DFT results

alpha-K3NiO2; r2SCAN shifted to the HSE06 gap; direct-transition absorption onset at α = 1 × 10⁴ cm⁻¹ 3.93 eV; computed onset energy in excess of the band gap Eg 1.23 eV; direct-transition absorption onset at α = 10 × 10⁴ cm⁻¹ 4.29 eV; 589 nm absorption coefficient due to k-conserving transitions 0.00 per μm; ideal solar cell efficiency η (thickness L = 0.5 μm, direct absorption) 0.4 %
LiSr4Si4N8F (P4nc, No. 104); r²SCAN; average self-force constant of Li 92 N/m; average self-force constant of Sr 121 N/m; average self-force constant of Si 564 N/m; average self-force constant of N 340 N/m; average self-force constant of F 66 N/m
Ag2CdSiTeS3 (Cm, No. 8); r²SCAN; net magnetization 0.00 μB per atom
a-In-Hf-Sn-O (cation ratio In:Hf:Sn = 74:21:5); r2SCAN+rVV10 (remark: a learned potential made the glass); density 7.39 g/cm^3